{"compound": "GaAlPd₁₀As₂", "space_group": "I4/mmm", "method": "r²SCAN", "heat of formation [eV atom⁻¹]": -0.6}